Compound & Symmetry & Functional & Result \\
\hline
tetragonal CdPbSe$_{2}$ & P$\bar{4}$m2 & vdW-DF-C09 & cell volume 269.1 Å³; number of atoms in the cell 8 \\
Ti2ZrCN2 & I4mm & DFT (r2SCAN) & conventional cell volume 128.9 Å³; number of formula units Z 2 \\
La3AlTe6 & Cmc21 & DFT (r2SCAN) & unit-cell volume 1461 Å³; number of atoms in the cell 40 \\
Ca3NbO4 & Pm-3m & DFT (PBEsol) & unit-cell volume 99.01 Å³; number of formula units Z 1 \\
hexagonal LaKO$_{2}$ & P6$_{3}$/mmc & DFT (LDA) & unit cell volume (Z = 2) 141.0 Å³ \\
trigonal OsAgNaCl$_{6}$ & P$\bar{3}$1c & DFT (r2SCAN) & volume of the conventional unit cell 425.9 Å³; number of atoms in the cell 18 \\
tetragonal Rh$_{2}$SrB$_{2}$ & I4/mmm & DFT (r2SCAN) & conventional cell volume 160.2 Å³; number of atoms in the cell 10; volume per atom 16.02 Å³ \\
BaCd3O4 & Pm-3m & MACE-MPA-0 (machine-learned potential) & unit cell volume (8 atoms) 126.8 Å³; volume per atom 15.85 Å³ \\
tetragonal NaAsF$_{6}$ & I4/m & DFT (r2SCAN) & unit cell volume 249.0 Å³; number of formula units Z 2 \\
tetragonal Ni$_{3}$PdGe$_{2}$ & P4mm & DFT (PBEsol) & volume of the conventional unit cell (Z = 1) 76.15 Å³ \\
hexagonal TiTa$_{4}$N$_{5}$ & P$\bar{6}$m2 & hybrid DFT (HSE06) & unit-cell volume 104.7 Å³; number of formula units Z 1 \\
HfSi3O8 & C2/m & DFT (PBEsol) & volume of the conventional unit cell (24 atoms) 214.0 Å³; volume per atom 8.915 Å³ \\
Cs2LiFeF6 & P-3m1 & AM05 & volume of the conventional unit cell 177.5 Å³; number of formula units Z 1 \\
monoclinic ScLiI$_{4}$ & P2/m & PET-OMat-S+D3(BJ) (machine-learned potential) & conventional cell volume 198.6 Å³; number of atoms in the cell 6 \\
monoclinic NbHf$_{2}$VC$_{4}$ & C2/m & DFT (PBEsol) & unit-cell volume (Z = 2) 176.5 Å³ \\
CoCuAl & F-43m & DFT (PBEsol) & conventional cell volume (12 atoms) 163.2 Å³ \\
trigonal AlKSiO$_{4}$ & P31c & DFT (r2SCAN) & unit cell volume (Z = 2) 201.3 Å³ \\
tetragonal NiRb$_{2}$O$_{2}$ & I4/mmm & DFT (r2SCAN) & unit-cell volume 225.8 Å³; number of formula units Z 2 \\
La4Si2PO8Cl & P21 & r2SCAN+rVV10 & volume of the unit cell (32 atoms) 577.9 Å³ \\
tetragonal NbScBa$_{2}$O$_{6}$ & P4/mmm & DFT (PBE) & unit cell volume 143.5 Å³; number of atoms in the cell 10 \\
rhombohedral WTa$_{4}$ & R$\bar{3}$m & SOGGA & cell volume (hexagonal axes) 256.9 Å³; number of atoms in the cell 15 \\
monoclinic Ga$_{2}$Ag$_{2}$SeS$_{3}$ & C2 & hybrid DFT (HSE06) & volume of the unit cell 361.0 Å³; number of atoms in the cell 16 \\
orthorhombic Pd$_{4}$Y & Imma & DFT (r2SCAN) & cell volume V 339.6 Å³; number of atoms in the cell 20; volume per atom 16.98 Å³ \\
rhombohedral HgCaO$_{2}$ & R$\bar{3}$m & MACE-MPA-0+D3(BJ) (machine-learned potential) & cell volume V (hexagonal axes, 12 atoms) 209.3 Å³; volume per atom 17.44 Å³ \\